First-principles data

| Crystal | Symmetry | Method | κph,a (300 K, r2SCAN BTE) [W m-1 K-1] | r2SCAN lattice thermal conductivity κL in the b direction at room temperature from the phonon Boltzmann equation [W m-1 K-1] | c-axis lattice thermal conductivity at room temperature from the Boltzmann transport equation with r2SCAN [W m-1 K-1] | r2SCAN BTE mean free path Λ50 at 50% thermal conductivity accumulation at room temperature [nm] | Average lattice thermal conductivity κL at room temperature without isotope scattering (Boltzmann transport equation, r2SCAN) [W m-1 K-1] | Γ_4ph/Γ_total of heat-carrying phonons at room temperature (r2SCAN, BTE) [%] |
|---|---|---|---|---|---|---|---|---|
| MgCd₄Se₅ | I-4 | r²SCAN+rVV10 | 4.50 | 4.50 | 3.78 | 173.2 | 4.31 | 22.4 |
| LiAlSe₂ (lithium aluminum diselenide) | I-42d | DFT (r2SCAN) | 11.15 | 11.15 | 14.95 | 130.7 | 13.16 | 11.7 |